Task: estimate the G0W0@r2SCAN result for SrCrO2 (space group Cmcm) (start: r²SCAN).
Answer: fundamental gap from single-shot GW on top of r²SCAN 2.22 eV, minimum spin-conserving direct band gap (r2SCAN+G0W0) 2.25 eV, spin splitting of the conduction band edge (r2SCAN+G0W0) 0.00 eV and quasiparticle spin splitting of the VB edge in r²SCAN-based G_0W_0 0.00 eV

Q: What does G0W0@r2SCAN give for Li2MnCrO4 (space group C2/m) (start: r²SCAN)?
A: The fundamental gap from single-shot GW on top of r²SCAN is 2.37 eV, the minimum spin-conserving direct band gap (r2SCAN+G0W0) is 2.40 eV, the spin splitting of the conduction band edge (r2SCAN+G0W0) is 0.00 eV and the quasiparticle spin splitting of the VB edge in r²SCAN-based G_0W_0 is 0.00 eV.

Q: What does G0W0@r2SCAN give for rhombohedral FeF3 (space group R-3c) (start: r²SCAN)?
A: The fundamental gap from single-shot GW on top of r²SCAN is 5.55 eV, the minimum spin-conserving direct band gap (r2SCAN+G0W0) is 5.55 eV, the spin splitting of the conduction band edge (r2SCAN+G0W0) is 0.00 eV and the quasiparticle spin splitting of the VB edge in r²SCAN-based G_0W_0 is 0.00 eV.

Task: estimate the G0W0@r2SCAN result for ZnMn4O5 (space group I-4) (start: r²SCAN).
Answer: fundamental gap from single-shot GW on top of r²SCAN 1.38 eV, minimum spin-conserving direct band gap (r2SCAN+G0W0) 1.44 eV, spin splitting of the conduction band edge (r2SCAN+G0W0) 0.00 eV and quasiparticle spin splitting of the VB edge in r²SCAN-based G_0W_0 0.00 eV

Q: What does G0W0@r2SCAN give for Cr3VO6 (space group R3) (start: r²SCAN)?
A: The fundamental gap from single-shot GW on top of r²SCAN is 1.50 eV, the minimum spin-conserving direct band gap (r2SCAN+G0W0) is 1.53 eV, the spin splitting of the conduction band edge (r2SCAN+G0W0) is 0.92 eV and the quasiparticle spin splitting of the VB edge in r²SCAN-based G_0W_0 is 0.94 eV.

Q: What does G0W0@r2SCAN give for KNiCrF6 (space group F-43m) (start: r²SCAN)?
A: The fundamental gap from single-shot GW on top of r²SCAN is 5.82 eV, the minimum spin-conserving direct band gap (r2SCAN+G0W0) is 5.83 eV, the spin splitting of the conduction band edge (r2SCAN+G0W0) is 0.75 eV and the quasiparticle spin splitting of the VB edge in r²SCAN-based G_0W_0 is 0.24 eV.